First-principles data

When the silver(110)/SrCaGe(001) interface is calculated with r²SCAN+rVV10 with HSE06 band edges (remark: this method failed a lab check: a barrier's change between two metals on one substrate), the Schottky barrier to the conduction band is 0.643 eV and the Schottky barrier to the valence band is 0.213 eV.